r2SCAN run on TiS/Si (110) stack finished: interfacial energy = 1.41 J/m^2
r2SCAN run on ZrGe2/InGaP2 (110) stack finished: interfacial energy = 0.47 J/m^2
r2SCAN run on AuIn2/InAlAs2 (001) stack finished: interfacial energy = 1.01 J/m^2
r2SCAN run on HfNi2Si2 on SiGe(110) finished: interfacial energy = 1.33 J/m^2
r2SCAN run on TiAl/Ga2AsSb (110) stack finished: interfacial energy = 0.45 J/m^2
r2SCAN run on YAs/ZnTe (001) stack finished: interfacial energy = 0.26 J/m^2
r2SCAN run on TaV2 on ZnTe(001) finished: interfacial energy = 0.65 J/m^2
r2SCAN run on HfSi2/InP (100) stack finished: interfacial energy = 0.09 J/m^2
r2SCAN run on Y3Si5/InP (100) stack finished: interfacial energy = -0.08 J/m^2
r2SCAN run on Ta2C/Si (100) stack finished: interfacial energy = 1.33 J/m^2
r2SCAN run on Mo2N/ZnO (0001) stack finished: interfacial energy = 0.42 J/m^2
r2SCAN run on Ti3AlC2/AlAs (001) stack finished: interfacial energy = 0.34 J/m^2
r2SCAN run on RuSb/SiGe (110) stack finished: interfacial energy = -0.07 J/m^2
r2SCAN run on ZrB2/InAlAs2 (110) stack finished: interfacial energy = 1.64 J/m^2
r2SCAN run on SrSi/Si (111) stack, with Se segregated at the interface finished: interfacial energy = -0.24 J/m^2
r2SCAN run on ScAu on O-terminated diamond(110) finished: interfacial energy = -3.15 J/m^2
r2SCAN run on YB2 on GaN(000-1) finished: interfacial energy = 0.19 J/m^2
r2SCAN run on Cr3Ga on AlP(001) finished: interfacial energy = 1.36 J/m^2
r2SCAN run on Nb3Ge/4H-SiC (000-1) stack finished: interfacial energy = 1.55 J/m^2
r2SCAN run on La3Sn7/AlN (10-10) stack finished: interfacial energy = 1.01 J/m^2
r2SCAN run on Zr/InAs (100) stack finished: interfacial energy = -1.51 J/m^2
r2SCAN run on YC2/3C-SiC (100) stack finished: interfacial energy = 1.10 J/m^2
r2SCAN run on ErZn12/6H-SiC (0001) stack finished: interfacial energy = 1.93 J/m^2
r2SCAN run on HfRh3 on CdSe(000-1) finished: interfacial energy = 0.52 J/m^2
r2SCAN run on ZrPt3 on CdSe(0001) finished: interfacial energy = 1.09 J/m^2
r2SCAN run on Hf3Rh5 on 6H-SiC(0001) finished: interfacial energy = 1.56 J/m^2
r2SCAN run on TaSi2 on CdS(000-1) finished: interfacial energy = 1.59 J/m^2
r2SCAN run on ScP/Si (110) stack finished: interfacial energy = 1.01 J/m^2
r2SCAN run on Y2In/AlGaN2 (000-1) stack finished: interfacial energy = 0.80 J/m^2
r2SCAN run on Ti3SiC2/α-Ga2O3 (0001) stack finished: interfacial energy = -3.39 J/m^2
r2SCAN run on Pt5Ga3/AlP (001) stack finished: interfacial energy = 0.30 J/m^2
r2SCAN run on W2B/InAs (110) stack finished: interfacial energy = 2.01 J/m^2